Simulation summary

Within phonons at Γ and the response to a field (r²SCAN+rVV10), As2TeSe2 (C2/m) is found to have a static permittivity, as AMSET was given it of 73.3 and a polar phonon's effective energy of 18 meV.

Within phonons at Γ and the response to a field (r²SCAN), orthorhombic Ta2Pd3Se8 (Pbam) is found to have a static permittivity, as AMSET was given it of 13.7 and a polar phonon's effective energy of 15 meV.

Within phonons at Γ and the response to a field (r²SCAN), cubic BiIrS (P2_13) is found to have a static permittivity, as AMSET was given it of 25.8 and a polar phonon's effective energy of 20 meV.

Within phonons at Γ and the response to a field (r²SCAN+D4), rhombohedral ZnAs2Cl2 (R-3m) (temperature: 900, bands: hse06, carriers: electrons, doping: 19) is found to have a static permittivity, as AMSET was given it of 8.9 and a polar phonon's effective energy of 24 meV.

Within phonons at Γ and the response to a field (r²SCAN), tetragonal MgGa2GeN4 (I-42m) (temperature: 300, bands: hse06, carriers: holes, doping: 19) is found to have a static permittivity, as AMSET was given it of 9.3 and a polar phonon's effective energy of 90 meV.

rhombohedral As2Te2Se (R-3m) (temperature: 600, bands: hse06, carriers: electrons, doping: 19) was studied in phonons at Γ and the response to a field (r²SCAN+rVV10), where its static permittivity, as AMSET was given it equals 218.8 and its polar phonon's effective energy equals 22 meV.

orthorhombic ZnAlON (Pmc2_1) was studied in phonons at Γ and the response to a field (r²SCAN), where its static permittivity, as AMSET was given it equals 9.1 and its polar phonon's effective energy equals 71 meV.